Rb21Ge5O4 in I-4 | DFT-PBEsol | unit cell volume: 3407 Å³ | number of formula units Z: 2 | volume per atom: 56.79 Å³
TiSi2O6 in C222 | DFT-PBEsol | unit cell volume: 285.9 Å³ | number of atoms in the cell: 18
MnTiO3F2 in #11 | PBE+U | unit cell volume (Z = 2): 182.7 Å³
IrGe in Pnma | DFT-PBEsol | unit cell volume: 123.4 Å³ | number of formula units Z: 4 | volume per atom: 15.43 Å³
Ge4SSe3 in #166 | DFT-HSE06 | unit cell volume (hexagonal axes): 519.8 Å³ | number of atoms in the cell: 24
VWTiC3 in #156 | DFT-PBEsol | unit cell volume: 57.67 Å³ | number of atoms in the cell: 6 | volume per atom: 9.611 Å³
RbAg2FeV2O8 in P-3 | DFT-r2SCAN | unit cell volume (Z = 1): 191.4 Å³
MgSc2GeO6 in R3 | DFT (LDA) | unit cell volume (hexagonal axes): 308.7 Å³ | number of formula units Z: 3
Zn4CdO5 in #82 | N12 | unit cell volume: 251.5 Å³ | number of atoms in the cell: 20 | volume per atom: 12.57 Å³
AgTi in #51 | HISS (remark: doubtful) | unit cell volume (4 atoms): 70.37 Å³
Ag2K3Rb3O2 in #115 | MACE-MPA-0 (machine-learned potential) | unit cell volume (10 atoms): 329.0 Å³
HfC in P63/mmc | DFT-PBE | unit cell volume (4 atoms): 59.47 Å³ | volume per atom: 14.87 Å³
Zr2CuLaO6 in #123 | DFT-PBEsol | unit cell volume (10 atoms): 136.1 Å³
Ca2Mg2SiGe5 in Pm | PET-OMAD-S (machine-learned potential) | unit cell volume: 236.1 Å³ | number of formula units Z: 1 | volume per atom: 23.61 Å³
Sc5SbSe4 in #71 | DFT-r2SCAN | unit cell volume: 428.1 Å³ | number of formula units Z: 2
SnGe5Te6 in P2/m | PET-OMat-S (machine-learned potential) | unit cell volume (12 atoms): 336.6 Å³
Li3In2Se4F in Cm | DFT-r2SCAN | unit cell volume: 3669 Å³ | number of atoms in the cell: 160 | volume per atom: 22.93 Å³
GeSc2Te4 in I-4m2 | SevenNet-l3i5 (machine-learned potential) | unit cell volume (14 atoms): 411.6 Å³ | volume per atom: 29.40 Å³
Cu2La2PbO6 in #139 | DFT-PBEsol | unit cell volume: 293.1 Å³ | number of atoms in the cell: 22
wurtzite-stannite HgCu2SiS4 | r2SCAN+rVV10 | unit cell volume: 303.4 Å³ | number of atoms in the cell: 16
InBP2 in P3m1 | PET-OMAD-S (machine-learned potential) | unit cell volume (4 atoms): 70.42 Å³
Ge2C3Si3 in #156 | DFT-PBE | unit cell volume (8 atoms): 113.1 Å³
Ag2LiSbS4 in #82 | DFT-r2SCAN | unit cell volume: 372.7 Å³ | number of atoms in the cell: 16
AlHf4CN4 in #107 | DFT-r2SCAN | unit cell volume (20 atoms): 224.6 Å³